crystal  space group  theory  result
Li3Y3GaAl2  P-62m  PBE  cell volume V 198.5 Å³; number of formula units Z 1
W2C  Pbcn  PBEsol  unit cell volume 147.6 Å³; number of atoms in the cell 12